Computed values

Task: estimate the G₀W₀@r2SCAN (with r2SCAN's spin-orbit coupling added) result for Cd3SeS2 (Cc).
Answer: minimum vertical band gap from one-shot GW with spin-orbit coupling 2.04 eV and smallest vertical gap minus band gap by single-shot GW including spin-orbit effects 0.00 eV

Q: What does G₀W₀@r2SCAN (with r2SCAN's spin-orbit coupling added) give for Ga2TeS5 (P1)?
A: The minimum vertical band gap from one-shot GW with spin-orbit coupling is 3.01 eV and the smallest vertical gap minus band gap by single-shot GW including spin-orbit effects is 0.21 eV.